DFT results

r²SCAN+rVV10 run on MnPtS4 (C2/m), at 300 K finished: frequency below which heat is carried in 100 nm grains (50%) = 91 cm-1, frequency below which heat is carried in 100 nm grains (90%) = 163 cm-1
DFT-r2SCAN run on Ba2Ag2In (Immm) finished: elastic constant (C44) = 14.5 GPa, elastic constant (C55) = 14.9 GPa, elastic constant (C66) = 18.9 GPa
r²SCAN+rVV10 run on ordered BaBr0.5Cl1.5 (#115) finished: energy of formation = -2.88 eV/atom
DFT-r2SCAN run on melt-quenched amorphous O0.6667Zr0.1667Si0.1667, Cl_{O} center, average over sites, Fermi level at the valence band maximum, referenced to the Cl2 and O2 molecules (remark: the same calculation in HSE06 failed its lab check; a learned potential made the glass) finished: formation energy (charge +1) = 0.40 eV, formation energy (charge 0) = 4.30 eV, formation energy (charge -1) = 7.51 eV